Computed values

formula	space group	functional	result
cubic ZrO2	Fm-3m	r²SCAN	unit cell volume 131.8 Å³; number of atoms in the cell 12
ZnZrNb$_2$O$_8$	P2, No. 3	r²SCAN	unit cell volume 139.8 Å³; number of atoms in the cell 12; volume per atom 11.65 Å³
half-Heusler HfPtGe	F-43m	SCAN	unit cell volume 224.2 Å³; number of atoms in the cell 12; volume per atom 18.68 Å³
stishovite (SiO2)	P42/mnm	BKS (force field)	unit cell volume (Z = 2) 45.76 Å³
Cs$_2$N$_3$Cl	P4/mbm, No. 127	r²SCAN	unit cell volume 314.9 Å³; number of atoms in the cell 12
Mg$_2$PtSn	P4/mmm, No. 123	GGA-PBEsol	unit cell volume 76.16 Å³; number of formula units Z 1
HfSnGe$_2$O$_8$	I-4, No. 82	GGA-PBEsol	unit cell volume (24 atoms) 248.3 Å³
Zr$_4$Ni$_3$P$_8$	P-4m2, No. 115	GGA-PBE	unit cell volume 228.5 Å³; number of formula units Z 1; volume per atom 15.24 Å³
Rb$_3$MgFe$_2$F$_9$	P6$_3$/mmc, No. 194	PBE+U	unit cell volume (Z = 2) 460.2 Å³
Ag$_3$ScGeO$_5$	P2/c, No. 13	r²SCAN	unit cell volume 524.8 Å³; number of formula units Z 4; volume per atom 13.12 Å³
Au$_3$AsS$_3$	R3c, No. 161	r²SCAN	unit cell volume (hexagonal axes, Z = 6) 932.8 Å³
nickel(II) metavanadate (NiV$_2$O$_6$)	C2/c, No. 15	r2SCAN+U	unit cell volume (Z = 4) 472.0 Å³; volume per atom 13.11 Å³
Al2SnTe	I-42d	r2SCAN+rVV10	unit cell volume (Z = 4) 480.2 Å³; volume per atom 30.01 Å³
ScFeCo$_4$ZnGa	I4$_1$md, No. 109	GGA-PBEsol	unit cell volume (Z = 4) 378.9 Å³
Si$_6$O	P-31c, No. 163	GGA-PBEsol	unit cell volume (14 atoms) 182.6 Å³
Ti$_2$Se	P6$_3$/mmc, No. 194	MACE-MPA-0 (machine-learned potential)	unit cell volume 107.5 Å³; number of atoms in the cell 6